monoclinic GeSe2O8 [C2/m] by rVV10 → volume of the unit cell 309.9 Å³, number of formula units Z 2, volume per atom 14.09 Å³
ScTi2N2 [Immm] by DFT-r2SCAN → volume of the unit cell (10 atoms) 123.3 Å³, volume per atom 12.33 Å³
fcc argon [Fm-3m] by vdW-DF3-opt1 → volume of the unit cell 135.3 Å³, number of atoms in the cell 4, volume per atom 33.83 Å³
fluorite-type cobalt disilicide by GFN1-xTB (tight binding) → volume of the unit cell 164.2 Å³, number of atoms in the cell 12
cubic HgBa [Pm-3m] by MACE-MPA-0 (machine-learned potential) → volume of the unit cell 74.19 Å³, number of atoms in the cell 2
Cu2MgSiSe2Te2 [Fmm2] by PBEsol+U → volume of the unit cell (32 atoms) 779.2 Å³, volume per atom 24.35 Å³
cotunnite (lead dichloride) by PET-OMat-S (machine-learned potential) → volume of the unit cell 338.8 Å³, number of atoms in the cell 12
hexagonal VWS4 [P-6m2] by PBE+D3(BJ) → volume of the unit cell (Z = 1) 101.7 Å³
monoclinic Cd3MgTeS2Se [Pm] by DFT-r2SCAN → volume of the unit cell 223.5 Å³, number of atoms in the cell 8
NbVC [P3m1] by DFT-PBEsol → volume of the unit cell (3 atoms) 36.77 Å³, volume per atom 12.26 Å³
chalcopyrite AgGaSe2 [I-42d] by SOGGA → volume of the unit cell 383.8 Å³, number of formula units Z 4
monoclinic AlW4Mo [C2/m] by DFT-r2SCAN → volume of the unit cell 188.1 Å³, number of formula units Z 2